Calculated properties

perovskite CaHfO₃ | r²SCAN, averaged at 300 K, over all directions | average effective mass of holes: 1.48 m_0
tungsten cobalt boride W₃CoB₃ (space group #63) | r²SCAN | lightness in the CIE L*a*b* color space: 80 | CIELAB red-green coordinate a*: -1 | CIE b*: 4 | C*ab: 4
CCl₂N₂Sr₂ (space group #12), T = 600 K | r²SCAN | lattice thermal conductivity κl in the b direction: 2.0 W m-1 K-1
strontium niobium vanadium oxide Sr₃NbV₂O₉ (space group #3) | HSE06 | maximum absolute local magnetic moment on V (atomic-sphere integration): 1.37 μB